According to r2SCAN+rVV10, Pb replacing Ag in Ag3VS3Se (space group #160) (substitution level 1/12) (remark: doubtful: it includes the strain energy of another functional's geometry) has a substitution energy E_sub of -0.16 eV.
At the DFT (r2SCAN) level, a (101)-oriented HfTi2Pt4Sb4 surface (space group #121) (half a layer of Sb termination above Pt, from the bulk band edges) shows a VBM depth below vacuum of 4.89 eV.
According to DFT (r2SCAN), CsRb2K2LiBi2 (space group R-3m) (remark: doubtful) has a hole effective mass mh* harmonically averaged over directions of 0.972 m₀.
At the r2SCAN+rVV10 level, amorphous ZrTiLaOx (Zr:Ti:La = 50:42:8) (remark: a learned potential made the glass; this method failed its lab check; its conductivities tend to be low) shows a thermal conductivity at room temperature from Allen-Feldman theory of 1.03 W m-1 K-1 and a thermal diffusivity D at room temperature of 0.402 mm²/s.